1. Si4Ge3C in P-43m: PET-OMAD-S (machine-learned potential) volume 17.9 Å³/atom
2. B3AlPSb3 in R3m: DFT (PBEsol) volume 18.4 Å³/atom